DFT results

| Crystal | Space group | Case | Functional | Remark | Result |
|---|---|---|---|---|---|
| MnSb | F-43m | double counting: fixed, kelvin: 600 | PBEsol+DMFT at 600 K with a fixed double counting | - | relative DMFT spectral weight of the magnetic ions at the poorer gap edge (taken as 0 for no gap or a gap set by a wide band) 0.00 % |
| Au3AgIn2 | P3m1 | - | optB88-vdW | - | D(E) averaged from about 0.2 eV below to about 0.2 eV above EF 0.317 states/eV per atom |
| RuIr | P-6m2 | - | DFT-r2SCAN | - | interband imaginary permittivity ε″ at 0.5 eV 99; interband imaginary permittivity ε″ at 0.75 eV 61; interband imaginary permittivity ε″ at 1 eV 47; interband imaginary permittivity ε″ at 1.25 eV 41; interband imaginary permittivity ε″ at 1.5 eV 44; interband imaginary permittivity ε″ at 2 eV 45 |
| MgCoB4 | Pbam | - | DFT-r2SCAN | - | N_3d(EF) of Co in states/(eV·Co atom) 0.37; N_2p(EF) of B in states/(eV·B atom) 0.077 |
| MnGaAm3S7 | P63 | - | DFT-r2SCAN | - | Am magnetic moment 5.96 Bohr magnetons |
| CaPd3B | P4mm | - | SevenNet-l3i5 (machine-learned potential) | - | atomic volume 15.9 A^3/atom |
| Sm2ReO5 | P4/n | - | DFT-r2SCAN | 4f levels left out | rate of change of the band gap with pressure -1.4 meV/GPa; computed ∂Eg/∂(ln V) 0.20 eV; computed volume deformation potential of the minimum direct band gap 0.20 eV; bulk modulus (K) 144 GPa |
| Mn6O6TeF6 | R-3 | - | DFT-HSE06 | - | computed minimum direct energy gap 3.44 eV |
| MnNi6As | P4/mmm | - | DFT-r2SCAN | metallic, and in good metals electrons carry most of the heat | ratio of bulk to shear moduli (K/G) 2.17; longitudinal sound velocity 5.87 km s⁻¹; shear wave velocity 3.14 km s⁻¹; average sound speed v_avg 3.50 km s⁻¹; characteristic Debye temperature Θ 466 K; theoretical minimum κL 1.3 W/m-K |
| IrBrCl3 | Cc | - | r2SCAN+rVV10 | - | average QTAIM atomic volume of Ir 14.5 Å3; average QTAIM atomic volume of Br 30.1 Å3; average QTAIM atomic volume of Cl 24.7 Å3 |
| rhombohedral Bi2Te3 | R-3m | electrons | r2SCAN + SOC | The undoped crystal's own electrons and holes change the coefficient by 10 μV/K or more up to 10¹⁹ per cm³ at 300 K, up to 10¹⁹ at 600 K and up to 10²⁰ at 900 K, and the second set's often at heavier doping and lower temperature too. Those values, of which some even have their sign reversed, hang on the gap, and on giving electrons and holes the same relaxation time. r2SCAN usually makes a gap too narrow. HSE06 gives these bands a gap of 0.09 eV | thermopower at 900 K for a doping level of 1e+20 cm⁻³ -97 μV/K |
| BaRuCl6 | C2/c | for T = 300 K | r2SCAN+rVV10 | - | 3rd-order/2nd-order force ratio in percent for thermal displacements with classical statistics 19; 4ph percentage of the scattering rate of heat-carrying modes 15; wave-like tunneling share of κL in percent 13 |
| Sr3Ga2O6 | R3 | - | Meep, on r2SCAN with the gap of HSE06 | - | wire-grid polarizer extinction ratio at 193 nm 7.2 dB; WGP transmittance at 193 nm 64 % |
| Na2LiSi3 | C2/c | - | DFT-r2SCAN | - | atomic volume 21.9 A^3/atom |
| La6Pd2In | Immm | - | DFT-r2SCAN | - | 5d orbital population per La atom (occupied states) 2.1; occupied La 5d band centre relative to EF -1.45 eV; 4f orbital population per La atom (occupied states) 0.1; occupied La 4f band centre relative to EF -1.52 eV; 4d orbital population per Pd atom (occupied states) 9.1; occupied Pd 4d band centre relative to EF -3.65 eV |
| Sr2SnGeTe4 | P2/m | - | r2SCAN+rVV10 | - | electron effective mass for density of states calculations 0.35 m_0; effective density of states for electrons at T = 300 K 5.2e+18 cm^-3; energy of the next conduction band above the lowest one 0.27 eV; mh* 0.97 m_0; density of states effective mass of holes 1.0 m_0; VB effective density of states at 300 K 2.5e+19 cm^-3 |